| formula | symmetry | case | functional | remark | result |
|---|---|---|---|---|---|
| PdCoAg2F6 | #2 | - | r2SCAN+U | - | splitting between the top valence band and the next same-spin band 0.00 eV |
| Ir2BaSi2 | #139 | - | DFT-r2SCAN | - | real part of the dielectric constant at a wavelength of 633 nm 0.04; imaginary dielectric function ε2(633 nm) 13 |
| lithium zinc germanate | #31 | - | DFT-r2SCAN | - | cV(298 K) 0.665 kJ/(kg K) |
| SrCuSi | P4/nmm | - | DFT-r2SCAN | - | resistivity ρ at 300 K 25.9 μΩ cm |
| VNb2FeSe10 | #6 | - | r2SCAN+rVV10 | - | computed energy band gap of an isolated layer 0.00 eV |
| ZnK4Sb2(11-20) slab | #166 | 14.8 Å thin film | DFT-PBEsol | - | surface electron affinity χ 2.51 eV |
| LGSe | #33 | - | DFT-r2SCAN | without LO-TO splitting | top zone-centre optical mode 353 cm⁻¹ |
| FeCoB2 | Pmc21 | - | DFT-r2SCAN | - | formation energy per atom -0.23 eV per atom |